Simulation summary

Crystal  Space group  Theory  Current-weighted MFP at 300 K [nm]  Transport spin polarization P (majority minus minority) [%]
Ba2YIrO6  Fm-3m  GGA-PBEsol  6.0  -100